r²SCAN+rVV10 with HSE06 band edges run on Fm-3m LiBr(100) on R-3m Sr2NI(10-11) finished: valence offset (film less substrate) = -3.13 eV, conduction offset (film less substrate) = 0.207 eV
r²SCAN run on SrMg₃Ga₂ (space group C2/m) (remark: metallic, and in good metals electrons carry most of the heat) finished: bulk over shear modulus = 1.54, longitudinal sound speed = 4.76 km/s, transverse sound speed = 2.81 km/s, mean sound speed = 3.11 km/s, Debye temperature = 321 K, minimum lattice thermal conductivity = 0.69 W/(m K)
r²SCAN+SOC run on Al₄NP₂Sb (space group P4̄m2), -0.8% (110) biaxial strain finished: computed band gap = 0.57 eV
GGA-PBEsol run on Ti₆PdSn (space group Pm3̄) finished: phonon-limited resistivity at 300 K = 73.8 μΩ cm